According to HSE, CaPt2SiGe (I4mm, #107) has a cell volume of 180.7 Å³, a number of formula units Z of 2 and a volume per atom of 18.07 Å³.

At the LDA level, AlSb (P4/nmm) shows a cell volume of 87.89 Å³, a number of formula units Z of 2 and a volume per atom of 21.97 Å³.

At the r²SCAN level, Cs2Ag2HfSe3S (P1, #1) shows a cell volume (Z = 1) of 284.1 Å³.

At the r2SCANh level, Al2AsP (P-4m2, #115) shows a cell volume of 86.32 Å³ and a number of atoms in the cell of 4.

According to PBE+D3, Nb5Ga3 (I4/mcm, #140) has a cell volume (32 atoms) of 525.8 Å³.

According to MACE-MPA-0 (machine-learned potential), NaLiC2 (C2/c, #15) has a cell volume of 233.6 Å³ and a number of formula units Z of 4.

According to r²SCAN, RuPdAl2 (Fm-3m, #225) has a cell volume of 216.5 Å³ and a number of formula units Z of 4.

According to r2SCANh, tetragonal LaC2 (I4/mmm, #139) has a cell volume of 102.5 Å³ and a number of formula units Z of 2.

According to r²SCAN, MAB phase Mn2AlB2 (Cmmm) has a cell volume of 96.00 Å³ and a number of formula units Z of 2.

At the GGA-PBEsol level, Y5Ir2 (C2/c, #15) shows a cell volume (28 atoms) of 711.6 Å³.

According to r²SCAN, Ta4Nb3Mn (P4/mmm) has a cell volume of 136.4 Å³ and a number of formula units Z of 1.

According to HSE, ZrTl6 (Fm-3m, #225) has a cell volume (Z = 4) of 788.7 Å³.

At the GGA-PBEsol level, LiNiO2 (C2/m, #12) shows a cell volume of 66.25 Å³, a number of formula units Z of 2 and a volume per atom of 8.281 Å³.

At the HSEsol level, Tm2CdS4 (Fd-3m, #227) shows a cell volume (56 atoms) of 1336 Å³.

At the r²SCAN level, Co3PtN (Pm-3m, #221) shows a cell volume (5 atoms) of 54.45 Å³.

At the r2SCAN+rVV10 level, HeBiCl3 (R3c) shows a cell volume (hexagonal axes) of 761.7 Å³ and a number of atoms in the cell of 30.

At the r2SCAN+rVV10 level, Bi(NO3)(SeO3) (C2/c, #15) shows a cell volume (Z = 8) of 969.8 Å³.

According to r2SCAN+U, Li2CrO3 (C2/m, #12) has a cell volume (24 atoms) of 200.6 Å³ and a volume per atom of 8.360 Å³.

At the r²SCAN level, LiPtRhO4 (Imma, #74) shows a cell volume of 317.2 Å³ and a number of formula units Z of 4.

At the r2SCAN+rVV10 level, CsSiO2(OH) (Cc) shows a cell volume (24 atoms) of 360.2 Å³ and a volume per atom of 15.01 Å³.

According to GGA-PBEsol, Ti2Co2Cu (Immm, #71) has a cell volume (Z = 2) of 128.9 Å³.

According to CHGNet 0.3.0 (machine-learned potential), SnSiO4 (P312, #149) has a cell volume of 478.3 Å³ and a number of atoms in the cell of 24.

At the rev-vdW-DF2 level, SnBiSbS4 (R3m, #160) shows a cell volume (hexagonal axes, Z = 3) of 526.8 Å³.

According to EAM (force field), FeCoNi (I4mm) has a cell volume of 67.22 Å³ and a number of atoms in the cell of 6.

According to r²SCAN, LuNpO4 (P4/mmm, #123) has a cell volume (6 atoms) of 73.32 Å³.

At the MACE-MPA-0 (machine-learned potential) level, TaRhCoMn (I-4m2) shows a cell volume of 112.2 Å³ and a number of formula units Z of 2.

At the r2SCAN+D4 level, BiCdO2Cl (P21/m) shows a cell volume (10 atoms) of 186.8 Å³.

At the SevenNet-l3i5 (machine-learned potential) level, PdTl6 (P4/mmm, #123) shows a cell volume (Z = 1) of 205.2 Å³.

According to r²SCAN, Ag (Fm-3m, #225) has a cell volume of 69.26 Å³ and a number of atoms in the cell of 4.

At the r²SCAN level, NaSrRu2O8 (I-4) shows a cell volume of 339.4 Å³ and a number of atoms in the cell of 24.

According to HSEsol, BaCuSeF (P4/nmm, #129) has a cell volume (8 atoms) of 158.4 Å³.

At the GGA-PBEsol level, Pt4Ru5 (I4/mmm) shows a cell volume (18 atoms) of 253.0 Å³.